{"compound": "Ba2TiSnO6", "space_group": "Fm-3m, No. 225", "system": "-0.75% biaxial strain in the (001) plane", "method": "rigid-ion Morse (force field)", "volume [Å³/atom]": 13.3}
{"compound": "FeCoAl", "space_group": "P3m1, No. 156", "method": "WC", "density of states within about 0.2 eV of the Fermi energy [states/eV per atom]": 0.632, "spin polarization around the Fermi energy [%]": 15.09, "maximum local spin moment [Bohr magnetons]": 2.467}
{"compound": "Na2PdCl4", "space_group": "P4/ncc, No. 130", "method": "r²SCAN", "E_hull [meV/atom]": 0.0, "atomization energy per atom [eV/atom]": 3.12, "ρ_calc [g cm⁻³]": 2.85}
{"compound": "β-ZrSi", "space_group": "Cmcm, No. 63", "method": "GGA-PBEsol", "density of states within about 0.4 eV of the Fermi energy [states/eV per atom]": 0.334}
{"compound": "C17H12Br2N4O2S", "space_group": "P-1, No. 2", "method": "r2SCAN+rVV10", "E_f [eV/atom]": -0.05}
{"compound": "CaThV2O8", "space_group": "I-4m2, No. 119", "method": "r²SCAN", "volume [Å³/atom]": 14.2}
{"compound": "double perovskite La2ZnPtO6", "method": "r²SCAN", "frequency of the strongest IR mode [cm⁻¹]": 395, "highest infrared intensity among the vibrational modes [km/mol]": 1040, "infrared intensity sum [km/mol]": 7619, "ω_LO,max [cm⁻¹]": 639}
{"compound": "Rb3InO3", "space_group": "C2/m, No. 12", "method": "r2SCAN shifted to the HSE06 gap", "direct absorption edge (α = 1 μm⁻¹) [eV]": 3.54, "calculated blueshift of the absorption onset from the bandgap [eV]": 0.13, "direct absorption edge (α = 10 μm⁻¹) [eV]": 4.16, "direct absorption coefficient at 589 nm [per μm]": 0.00, "ideal solar cell efficiency for a 0.5 μm thick absorber with direct absorption only [%]": 1.1}